Calculated properties

## monoclinic DyFMoO₄ (space group P2₁/c), for T = 300 K
r2SCAN meta-GGA results
κ_lat: 2.5 W/(m K)
lattice thermal conductivity κ_pure of isotopically pure material: 2.5 W/(m K)
polycrystalline lattice thermal conductivity (100 nm grain size): 1.9 W/(m K)
phonon thermal diffusivity: 1.1 mm²/s
ρc_v: 2.28 MJ/(m³ K)
anharmonic linewidth/frequency (heat-capacity-weighted, %): 2.9

## Mn2P2S7 (space group C2), at 300 K
r2SCAN meta-GGA results
a-axis phonon thermal conductivity κ_ph: 2.4 W/(m K)
b-axis lattice thermal conductivity: 1.9 W/(m K)
phonon thermal conductivity parallel to c: 2.2 W/(m K)

## IrP2 (space group P21/c), at 600 K
r2SCAN meta-GGA results
κ_lat: 24 W/(m K)
lattice thermal conductivity κ_pure of isotopically pure material: 24 W/(m K)
polycrystalline lattice thermal conductivity (100 nm grain size): 11 W/(m K)
phonon thermal diffusivity: 9.3 mm²/s
ρc_v: 2.58 MJ/(m³ K)
anharmonic linewidth/frequency (heat-capacity-weighted, %): 0.73

## monoclinic Na₃O₆Sr₂Ta (space group C2/m), for T = 600 K
r2SCAN meta-GGA results
a-axis phonon thermal conductivity κ_ph: 2.8 W/(m K)
b-axis lattice thermal conductivity: 2.4 W/(m K)
phonon thermal conductivity parallel to c: 2.0 W/(m K)

## rhombohedral Cl₁₈Nb₆Tl₂V (space group R3̄), for T = 300 K
r2SCAN+U results
a-axis phonon thermal conductivity κ_ph: 0.35 W/(m K)
b-axis lattice thermal conductivity: 0.35 W/(m K)
phonon thermal conductivity parallel to c: 0.42 W/(m K)

## triclinic Ba₂O₉P₂Te (space group P1̄), for T = 600 K
r2SCAN meta-GGA results
a-axis phonon thermal conductivity κ_ph: 0.85 W/(m K)
b-axis lattice thermal conductivity: 1.0 W/(m K)
phonon thermal conductivity parallel to c: 0.95 W/(m K)

## monoclinic B₂O₅SrZn (space group C2), for T = 300 K
r2SCAN meta-GGA results
κ_lat: 3.1 W/(m K)
lattice thermal conductivity κ_pure of isotopically pure material: 3.1 W/(m K)
polycrystalline lattice thermal conductivity (100 nm grain size): 2.3 W/(m K)
phonon thermal diffusivity: 1.4 mm²/s
ρc_v: 2.26 MJ/(m³ K)
anharmonic linewidth/frequency (heat-capacity-weighted, %): 3.8

## orthorhombic MnRb₂Se₂ (space group Ibam), for T = 300 K
r2SCAN+rVV10 results
κ_lat: 1.1 W/(m K)
lattice thermal conductivity κ_pure of isotopically pure material: 1.1 W/(m K)
polycrystalline lattice thermal conductivity (100 nm grain size): 0.93 W/(m K)
phonon thermal diffusivity: 0.91 mm²/s
ρc_v: 1.25 MJ/(m³ K)
anharmonic linewidth/frequency (heat-capacity-weighted, %): 2.9

## cubic CaCu₃Ga₂O₁₂Sb₂ (space group Pn3̄), for T = 600 K
r2SCAN meta-GGA results
κ_lat: 4.4 W/(m K)
lattice thermal conductivity κ_pure of isotopically pure material: 4.4 W/(m K)
polycrystalline lattice thermal conductivity (100 nm grain size): 3.5 W/(m K)
phonon thermal diffusivity: 1.2 mm²/s
ρc_v: 3.70 MJ/(m³ K)
anharmonic linewidth/frequency (heat-capacity-weighted, %): 3.6

## hexagonal Se₂W (space group P6₃mc), for T = 600 K
r2SCAN+rVV10 results
a-axis phonon thermal conductivity κ_ph: 27 W/(m K)
b-axis lattice thermal conductivity: 27 W/(m K)
phonon thermal conductivity parallel to c: 0.76 W/(m K)

## ZrNb3O6 (space group R-3), at 600 K
r2SCAN meta-GGA results
κ_lat: 5.6 W/(m K)
lattice thermal conductivity κ_pure of isotopically pure material: 5.6 W/(m K)
polycrystalline lattice thermal conductivity (100 nm grain size): 3.5 W/(m K)
phonon thermal diffusivity: 2.0 mm²/s
ρc_v: 2.74 MJ/(m³ K)
anharmonic linewidth/frequency (heat-capacity-weighted, %): 2.3

## tetragonal F₄PdSr (space group I4/mcm), for T = 600 K
r2SCAN meta-GGA results
κ_lat: 2.6 W/(m K)
lattice thermal conductivity κ_pure of isotopically pure material: 2.6 W/(m K)
polycrystalline lattice thermal conductivity (100 nm grain size): 2.1 W/(m K)
phonon thermal diffusivity: 0.98 mm²/s
ρc_v: 2.64 MJ/(m³ K)
anharmonic linewidth/frequency (heat-capacity-weighted, %): 6.8

## rhombohedral ordered In₀.₅Ga₀.₅F₃ (space group R3̄), for T = 600 K
r2SCAN meta-GGA results
a-axis phonon thermal conductivity κ_ph: 2.9 W/(m K)
b-axis lattice thermal conductivity: 2.9 W/(m K)
phonon thermal conductivity parallel to c: 3.9 W/(m K)

## orthorhombic AgBiK₂ (space group Cmcm), for T = 300 K
r2SCAN+rVV10 results
κ_lat: 0.78 W/(m K)
lattice thermal conductivity κ_pure of isotopically pure material: 0.78 W/(m K)
polycrystalline lattice thermal conductivity (100 nm grain size): 0.60 W/(m K)
phonon thermal diffusivity: 0.66 mm²/s
ρc_v: 1.17 MJ/(m³ K)
anharmonic linewidth/frequency (heat-capacity-weighted, %): 7.3

## rhombohedral B₂O₆ScY (space group R3̄), for T = 300 K
r2SCAN meta-GGA results
κ_lat: 8.8 W/(m K)
lattice thermal conductivity κ_pure of isotopically pure material: 8.9 W/(m K)
polycrystalline lattice thermal conductivity (100 nm grain size): 5.9 W/(m K)
phonon thermal diffusivity: 3.6 mm²/s
ρc_v: 2.43 MJ/(m³ K)
anharmonic linewidth/frequency (heat-capacity-weighted, %): 1.7

## monoclinic CaO₆Sr₂W (space group P2₁/c), for T = 300 K
r2SCAN meta-GGA results
a-axis phonon thermal conductivity κ_ph: 2.6 W/(m K)
b-axis lattice thermal conductivity: 2.5 W/(m K)
phonon thermal conductivity parallel to c: 2.7 W/(m K)

## D022 NbAl3 (space group I4/mmm), at 600 K
r2SCAN meta-GGA results
remark: metallic, and in good metals electrons carry most of the heat; the lattice part leaves out scattering by electrons, so may be too high
κ_lat: 15 W/(m K)
lattice thermal conductivity κ_pure of isotopically pure material: 15 W/(m K)
polycrystalline lattice thermal conductivity (100 nm grain size): 12 W/(m K)
phonon thermal diffusivity: 6.0 mm²/s
ρc_v: 2.53 MJ/(m³ K)
anharmonic linewidth/frequency (heat-capacity-weighted, %): 1.1

## half-Heusler ScAuSn (space group F-43m), at 600 K
r2SCAN meta-GGA results
κ_lat: 5.1 W/(m K)
lattice thermal conductivity κ_pure of isotopically pure material: 5.1 W/(m K)
polycrystalline lattice thermal conductivity (100 nm grain size): 3.1 W/(m K)
phonon thermal diffusivity: 2.8 mm²/s
ρc_v: 1.82 MJ/(m³ K)
anharmonic linewidth/frequency (heat-capacity-weighted, %): 1.5

## Ba2CoSbO6 (space group I4/mmm), at 600 K
r2SCAN+U results
κ_lat: 2.7 W/(m K)
lattice thermal conductivity κ_pure of isotopically pure material: 2.7 W/(m K)
polycrystalline lattice thermal conductivity (100 nm grain size): 2.3 W/(m K)
phonon thermal diffusivity: 0.91 mm²/s
ρc_v: 2.94 MJ/(m³ K)
anharmonic linewidth/frequency (heat-capacity-weighted, %): 5.3

## orthorhombic DyFeO₃, for T = 600 K
r2SCAN+U results
κ_lat: 2.9 W/(m K)
lattice thermal conductivity κ_pure of isotopically pure material: 2.9 W/(m K)
polycrystalline lattice thermal conductivity (100 nm grain size): 2.3 W/(m K)
phonon thermal diffusivity: 0.83 mm²/s
ρc_v: 3.46 MJ/(m³ K)
anharmonic linewidth/frequency (heat-capacity-weighted, %): 5.4

## trigonal CrCu₂GaO₄ (space group P3̄m1), for T = 600 K
r2SCAN+U results
a-axis phonon thermal conductivity κ_ph: 14 W/(m K)
b-axis lattice thermal conductivity: 14 W/(m K)
phonon thermal conductivity parallel to c: 21 W/(m K)

## rhombohedral Ba₄O₆Zr (space group R3̄c), for T = 300 K
r2SCAN meta-GGA results
a-axis phonon thermal conductivity κ_ph: 1.8 W/(m K)
b-axis lattice thermal conductivity: 1.8 W/(m K)
phonon thermal conductivity parallel to c: 2.7 W/(m K)

## rhombohedral Li₈O₆Pb (space group R3̄), for T = 300 K
r2SCAN meta-GGA results
κ_lat: 3.9 W/(m K)
lattice thermal conductivity κ_pure of isotopically pure material: 3.9 W/(m K)
polycrystalline lattice thermal conductivity (100 nm grain size): 2.9 W/(m K)
phonon thermal diffusivity: 1.2 mm²/s
ρc_v: 3.35 MJ/(m³ K)
anharmonic linewidth/frequency (heat-capacity-weighted, %): 6.5

## ilmenite-type MgSnO3 (space group R-3), at 300 K
r2SCAN meta-GGA results
a-axis phonon thermal conductivity κ_ph: 14 W/(m K)
b-axis lattice thermal conductivity: 14 W/(m K)
phonon thermal conductivity parallel to c: 13 W/(m K)
lab value: MgSnO3 (phase not stated): thermal conductivity = 0.0808 W/(cm K) (321.7 K, bulk density 5.18 g/cm3, water absorption 0.26%), thermal conductivity = 0.0761 W/(cm K) (317.3 K, bulk density 5.18 g/cm3, water absorption 0.26%)

## Sr2ZnPN (space group P21/m), at 300 K
r2SCAN meta-GGA results
a-axis phonon thermal conductivity κ_ph: 3.7 W/(m K)
b-axis lattice thermal conductivity: 5.9 W/(m K)
phonon thermal conductivity parallel to c: 3.3 W/(m K)

## orthorhombic AgCrS₄Zr (space group Imma), for T = 600 K
r2SCAN meta-GGA results
κ_lat: 1.2 W/(m K)
lattice thermal conductivity κ_pure of isotopically pure material: 1.2 W/(m K)
polycrystalline lattice thermal conductivity (100 nm grain size): 1.0 W/(m K)
phonon thermal diffusivity: 0.60 mm²/s
ρc_v: 1.96 MJ/(m³ K)
anharmonic linewidth/frequency (heat-capacity-weighted, %): 7.0

## WMoSe2S2 (space group P-3m1), at 600 K
r2SCAN+rVV10 results
κ_lat: 29 W/(m K)
lattice thermal conductivity κ_pure of isotopically pure material: 31 W/(m K)
polycrystalline lattice thermal conductivity (100 nm grain size): 15 W/(m K)
phonon thermal diffusivity: 14 mm²/s
ρc_v: 2.07 MJ/(m³ K)
anharmonic linewidth/frequency (heat-capacity-weighted, %): 0.50

## tetragonal AuF₄Na (space group I4/mcm), for T = 300 K
r2SCAN meta-GGA results
a-axis phonon thermal conductivity κ_ph: 1.5 W/(m K)
b-axis lattice thermal conductivity: 1.5 W/(m K)
phonon thermal conductivity parallel to c: 1.7 W/(m K)

## Rb2PdF6 (space group P63mc), at 300 K
r2SCAN meta-GGA results
κ_lat: 0.73 W/(m K)
lattice thermal conductivity κ_pure of isotopically pure material: 0.73 W/(m K)
polycrystalline lattice thermal conductivity (100 nm grain size): 0.68 W/(m K)
phonon thermal diffusivity: 0.34 mm²/s
ρc_v: 2.14 MJ/(m³ K)
anharmonic linewidth/frequency (heat-capacity-weighted, %): 6.3

## Al4GeO8 (space group C2/m), at 600 K
r2SCAN meta-GGA results
κ_lat: 12 W/(m K)
lattice thermal conductivity κ_pure of isotopically pure material: 12 W/(m K)
polycrystalline lattice thermal conductivity (100 nm grain size): 9.1 W/(m K)
phonon thermal diffusivity: 3.3 mm²/s
ρc_v: 3.69 MJ/(m³ K)
anharmonic linewidth/frequency (heat-capacity-weighted, %): 2.0

## orthorhombic Ba₂In₂O₅ (space group Pmm2), for T = 300 K
r2SCAN meta-GGA results
a-axis phonon thermal conductivity κ_ph: 3.1 W/(m K)
b-axis lattice thermal conductivity: 2.4 W/(m K)
phonon thermal conductivity parallel to c: 2.1 W/(m K)

## orthorhombic Na₂O₄U (space group Pbam), for T = 300 K
r2SCAN meta-GGA results
a-axis phonon thermal conductivity κ_ph: 2.2 W/(m K)
b-axis lattice thermal conductivity: 2.2 W/(m K)
phonon thermal conductivity parallel to c: 7.8 W/(m K)